Simulation summary

MnIn2PaO6 (space group R3)
functional: r2SCAN+U
Mn 3d PDOS at E_F (states/eV/Mn atom): 0.003
In 5s PDOS at E_F (states/eV/In atom): 0.044
In 5p PDOS at E_F (states/eV/In atom): 0.017
Pa 6d PDOS at E_F (states/eV/Pa atom): 0.069
Pa 5f PDOS at E_F (states/eV/Pa atom): 3.32
O 2p PDOS at E_F (states/eV/O atom): 0.015

Ag3Au5 (space group P-1)
functional: r2SCAN
Ag 4d PDOS at E_F (states/eV/Ag atom): 0.044
Au 5d PDOS at E_F (states/eV/Au atom): 0.073

Mn3Pd4Ag (space group Pmmm)
functional: r2SCAN
Mn 3d PDOS at E_F (states/eV/Mn atom): 0.13
Pd 4d PDOS at E_F (states/eV/Pd atom): 0.076
Ag 4d PDOS at E_F (states/eV/Ag atom): 0.038

YAuAl3 (space group I4mm)
functional: r2SCAN
Y 4d PDOS at E_F (states/eV/Y atom): 0.45
Au 5d PDOS at E_F (states/eV/Au atom): 0.047
Al 3p PDOS at E_F (states/eV/Al atom): 0.18

Sc3Pt4Ga4 (space group Immm)
functional: r2SCAN
Sc 3d PDOS at E_F (states/eV/Sc atom): 0.93
Pt 5d PDOS at E_F (states/eV/Pt atom): 0.19
Ga 4s PDOS at E_F (states/eV/Ga atom): 0.046
Ga 4p PDOS at E_F (states/eV/Ga atom): 0.43

Nd2MoC2 (space group P4_2/mnm)
functional: r2SCAN
Nd 5d PDOS at E_F (states/eV/Nd atom): 0.42
Mo 4d PDOS at E_F (states/eV/Mo atom): 0.78
C 2p PDOS at E_F (states/eV/C atom): 0.13

Ni3ZnB (space group Pmma)
functional: r2SCAN
Ni 3d PDOS at E_F (states/eV/Ni atom): 0.48
Zn 3d PDOS at E_F (states/eV/Zn atom): 0.011
B 2p PDOS at E_F (states/eV/B atom): 0.21

CaY5As6 (space group C2/m)
functional: r2SCAN+rVV10
Ca 3d PDOS at E_F (states/eV/Ca atom): 0.10
Y 4d PDOS at E_F (states/eV/Y atom): 0.11
As 4s PDOS at E_F (states/eV/As atom): 0.002
As 4p PDOS at E_F (states/eV/As atom): 0.33

CaPdPt2 (space group R-3m)
functional: r2SCAN
Ca 3d PDOS at E_F (states/eV/Ca atom): 0.095
Pd 4d PDOS at E_F (states/eV/Pd atom): 0.61
Pt 5d PDOS at E_F (states/eV/Pt atom): 0.67

Y2Ni3IrGe4 (space group P-4m2)
functional: r2SCAN
Y 4d PDOS at E_F (states/eV/Y atom): 0.55
Ni 3d PDOS at E_F (states/eV/Ni atom): 0.40
Ir 5d PDOS at E_F (states/eV/Ir atom): 0.60
Ge 4s PDOS at E_F (states/eV/Ge atom): 0.032
Ge 4p PDOS at E_F (states/eV/Ge atom): 0.26

Cu3Ag (space group R-3m)
functional: r2SCAN
Cu 3d PDOS at E_F (states/eV/Cu atom): 0.094
Ag 4d PDOS at E_F (states/eV/Ag atom): 0.044

FeNiPt2 (space group P4/mmm)
functional: r2SCAN
Fe 3d PDOS at E_F (states/eV/Fe atom): 0.66
Ni 3d PDOS at E_F (states/eV/Ni atom): 1.89
Pt 5d PDOS at E_F (states/eV/Pt atom): 0.48